Calculated properties

With r²SCAN, we obtain for Ba1 Cu1 Ge3 (I4mm) a net magnetic moment of 0.00 μB per atom.